According to r2SCAN, Ta4Nb7 (P-1) (at 3 GPa) has a first-shell Ta bond distance (max.) of 2.876 Å and a ΔV/V0 of -1.549 %.